DFT results

## Co4 Fe1 Pr1 (space group P-6m2)
r2SCAN meta-GGA results
average interband ε<sub>2</sub> from 800 to 2500 nm: 54.2
mean absorption cross section per unit volume of a small sphere in water at wavelengths from 700 to 1350 nm: 4.3 μm² per μm³
mean absorption cross section per unit volume of a small sphere in water at wavelengths from 400 to 700 nm: 14.5 μm² per μm³

## tetragonal WSi<sub>2</sub>(001)/tetragonal BaTiO<sub>3</sub>(100)
r2SCAN+rVV10 results
remark: this method failed a lab check: work of separation
ideal work of separation: 1.86 J/m2

## Ca1 Sn1 Sr1 (space group Pnma), point defect Sn<sub>i</sub>, in the growth that favours it most
r2SCAN with HSE06 band edges results
ΔE<sub>f</sub>(q = -2) with the Fermi energy at the VBM: 3.35 eV

## Cl4 Na1 V1 (space group C2/c)
r2SCAN+U+rVV10 results
m<sub>e</sub>* (DOS): 3.5 m0
conduction band effective density of states N<sub>c</sub> at 300 K: 1.6e+20 cm⁻³
separation between the lowest conduction band and the next one of the same spin: 0.00 eV
energy offset to the CBM of the other spin channel: 1.20 eV
effective hole mass: 3.0 m0
m<sub>dh</sub>*: 1.9 m0

## Ge1 Na2 O6 Te1 (space group P-31c), at 600 K
r2SCAN meta-GGA results
median mean free path Λ of thermal energy carriers: 14 nm
κ-weighted median phonon speed: 3.4 km/s
median heat-carrier lifetime: 3.7 ps

## SrZnO2 (space group R-3m), -2% biaxial strain in the (10-10) plane
HSE06 hybrid DFT results
out-of-plane strain ε<sub>⊥</sub> for the (10-10) orientation: 1.921 %

## CaLa3NiPd11 (space group Fmm2), (102) surface, no spin
r2SCAN meta-GGA results
surface energy per unit area: 1.16 J/m2

## Bi4 La1 Sb1 Y4 (space group Immm)
r2SCAN meta-GGA results
formation energy from the elements: -1.22 eV per atom